Calculated properties

MS1 gives tetragonal Ti2Si [I4/mcm] an average DOS within approximately ±0.2 eV of the Fermi level of 0.461 states/eV per atom and an energy relative to the P-62m phase of 1.23 meV per atom.
DFT (r2SCAN) predicts that Heusler Co2ZnGe(110) surface has an electron work function of 4.84 eV.
DFT (r2SCAN) predicts that Bi2Pd3O8 [C2/m] has an n-type DOS effective mass of 1.1 m₀, a Nc at 300 K of 2.7e+19 cm⁻³, an energy offset of the next same-spin conduction band of 0.25 eV, a hole effective mass of 1.2 m₀, a hole DOS effective mass of 1.4 m₀ and an effective density of states at the valence band edge at 300 K of 4.2e+19 cm⁻³.
hybrid DFT (HSE06) predicts that cubic thallous chloroplatinate(331) surface [Fm-3m] (top layer 2 Cl (out of TlCl3), then TlCl (out of TlCl3) and Pt, from the bulk band edges) has a VBM depth below vacuum of 7.75 eV.
hybrid DFT (HSE06) predicts that a H interstitial (H_i) in pyrite-type magnesium dioxide (remark: further charges may be stable) has a charge-state transition level (0/−1) referenced to the VBM of 1.66 eV and a charge-state transition level (0/−1) under the CBM of 4.70 eV.
DFT (r2SCAN) gives tetragonal Pt9Ga2Sn [P4/mmm] a 5d orbital population per Pt atom (occupied states) of 9.0, a Pt 5d-band center vs. EF (occupied states) of -3.42 eV, a 4s orbital population per Ga atom (occupied states) of 1.3, a Ga 4s-band center vs. EF (occupied states) of -6.70 eV, a 4p orbital population per Ga atom (occupied states) of 2.1 and a Ga 4p-band center vs. EF (occupied states) of -4.96 eV.
r²SCAN+rVV10 predicts that monoclinic AcBi3S6(10-1) surface [P2_1/m] has a VBM depth below vacuum of 4.79 eV.
r²SCAN+rVV10 and HSE06 predicts that orthorhombic copper(II) tetracyanonickelate [Cmcm] has a frequency of the strongest IR mode of 2202 cm-1, an IIR of the strongest band of 871 km/mol, a total IR intensity of 2175 km/mol and a frequency of the highest polar LO mode of 2264 cm-1.